We ran r2SCAN+rVV10 on NiSb2F12 in P-1 (remark: other calculations of this phase find no net moment) and found that its magnetic moment is 2.00 μB per formula unit.
We ran r2SCAN+U on Hf2MoO6 in P-1 and found that its total spin moment is 2.00 μB per formula unit.